crystal, space group, functional, remark, result
La6Au2In, Immm, r2SCAN, -, convex hull distance ΔE_hull 55 meV/atom; cohesive energy 4.18 eV/atom; DOS at EF 1.24 per eV per atom; Sommerfeld parameter γ from the bare DOS at EF 26.28 mJ/(mol K²); ρ 7.54 g/cm^3; formation energy per atom including spin-orbit coupling -0.552 eV/atom
Pd4Al3Ge, R3, r2SCAN, -, convex hull distance ΔE_hull 24 meV/atom; cohesive energy 4.66 eV/atom; DOS at EF 0.20 per eV per atom; Sommerfeld parameter γ from the bare DOS at EF 3.76 mJ/(mol K²); ρ 8.25 g/cm^3
P12O25, P21/m, "r2SCAN+rVV10, harmonic", -, r2SCAN first phonon gap ω_top/ω_bottom (no gap = 1) 1.12; E_ZPE (r2SCAN) 100.0 meV/atom; r2SCAN vibrational entropy at 298 K 540 J/(mol K)
CrZrO4, P2/c, r2SCAN+U, -, Cv (T = 50 K) 8.4 J/(mol K); Cv (T = 100 K) 34.2 J/(mol K); Cv (T = 200 K) 82.2 J/(mol K); Cv (T = 298 K) 109.2 J/(mol K); Cv (T = 600 K) 137.4 J/(mol K); Cv (T = 1000 K) 144.6 J/(mol K)
Ca2Cu5Si3, Ibam, r2SCAN, -, convex hull distance ΔE_hull 45 meV/atom; cohesive energy 4.08 eV/atom; DOS at EF 0.36 per eV per atom; Sommerfeld parameter γ from the bare DOS at EF 8.5 mJ/(mol K²); ρ 5.00 g/cm^3
BaNi4Sb12, Im-3, r2SCAN, -, convex hull distance ΔE_hull 52 meV/atom; cohesive energy 3.26 eV/atom; DOS at EF 0.67 per eV per atom; Sommerfeld parameter γ from the bare DOS at EF 27.0 mJ/(mol K²); ρ 7.53 g/cm^3; formation energy per atom including spin-orbit coupling -0.244 eV/atom
Sr2InRhO6, Fm-3m, r2SCAN, -, convex hull distance ΔE_hull 37 meV/atom; cohesive energy 4.84 eV/atom; DOS at EF 0.41 per eV per atom; Sommerfeld parameter γ from the bare DOS at EF 9.7 mJ/(mol K²); ρ 6.20 g/cm^3
BaMg2Cu2, C2/m, r2SCAN, -, convex hull distance ΔE_hull 57 meV/atom; cohesive energy 2.70 eV/atom; DOS at EF 0.60 per eV per atom; Sommerfeld parameter γ from the bare DOS at EF 7.10 mJ/(mol K²); ρ 4.21 g/cm^3
Ba2BiRhO6, Fm-3m, r2SCAN, -, convex hull distance ΔE_hull 65 meV/atom; cohesive energy 4.75 eV/atom; DOS at EF 0.55 per eV per atom; Sommerfeld parameter γ from the bare DOS at EF 13.0 mJ/(mol K²); ρ 7.51 g/cm^3; formation energy per atom including spin-orbit coupling -1.816 eV/atom
La3RhGa, C2/m, r2SCAN, -, convex hull distance ΔE_hull 62 meV/atom; cohesive energy 4.60 eV/atom; DOS at EF 0.75 per eV per atom; Sommerfeld parameter γ from the bare DOS at EF 8.85 mJ/(mol K²); ρ 6.91 g/cm^3
La2NiZn3, Pmm2, r2SCAN, -, convex hull distance ΔE_hull 34 meV/atom; cohesive energy 3.17 eV/atom; DOS at EF 0.76 per eV per atom; Sommerfeld parameter γ from the bare DOS at EF 10.68 mJ/(mol K²); ρ 6.73 g/cm^3
ZrTi2Os3, P-3m1, PET-OMAD-S (machine-learned potential), -, coefficient of linear expansion at 300 K averaged over the three principal axes 6.575 ×10⁻⁶ K⁻¹; Grüneisen parameter at 300 K 1.748; Cp (300 K) 140.64 J/(mol K); entropy at 298.15 K 183.54 J/(mol K)
La6Cu5Au, Immm, r2SCAN, -, convex hull distance ΔE_hull 57 meV/atom; cohesive energy 4.10 eV/atom; DOS at EF 0.75 per eV per atom; Sommerfeld parameter γ from the bare DOS at EF 21.2 mJ/(mol K²); ρ 7.54 g/cm^3; formation energy per atom including spin-orbit coupling -0.236 eV/atom
amorphous B54Si31Ti15 oxide, -, r2SCAN+rVV10, a learned potential made the glass, phonon entropy at 300 K 1.72 k_B per atom; phonon zero-point energy 113 meV/atom
Fe5Al4Ge, P4/mmm, PBEsol+DMFT, -, electronic heat capacity coefficient 47.60 mJ/(mol K²)
TlPO3, P21/c, r2SCAN, -, Cv (T = 50 K) 35.5 J/(mol K); Cv (T = 100 K) 51.0 J/(mol K); Cv (T = 200 K) 72.5 J/(mol K); Cv (T = 298 K) 87.0 J/(mol K); Cv (T = 600 K) 109.0 J/(mol K); Cv (T = 1000 K) 118.0 J/(mol K)